Simulation summary

Task: estimate the DFT-PBEsol result for Pt3Pd (Cmmm).
Answer: λ 0.431 and electronic mean free path ℓ at 300 K 6.041 nm

Task: estimate the DFT (r2SCAN) result for Ru2Cu (I4/mmm) (remark: doubtful).
Answer: λ 0.295

Q: What does DFT (r2SCAN) give for Ba2ZnSbO6 (Fm-3m) (on the lattice of Ba2MgSbO6) (remark: doubtful)?
A: The λ is 0.372 and the electronic mean free path ℓ at 300 K is 2.045 nm.

Task: estimate the DFT-PBEsol result for CuSn2 (Fm-3m) (on the lattice of PdSn2).
Answer: λ 0.503 and electronic mean free path ℓ at 300 K 10.93 nm